Calculated properties

r2SCAN meta-GGA gives the neutral V_Mo defect in Mo3Pd2N (P4132) (Mo-rich regime) a defect formation energy of 2.42 eV. r2SCAN+D3(BJ) gives the neutral V_Cd defect (site 2 of 4) in Cd4Zn3S6Se (R3m) (42-atom simulation cell, with respect to the elemental phases) (remark: doubtful: it includes the strain energy of another functional's geometry) a defect formation energy of 4.36 eV.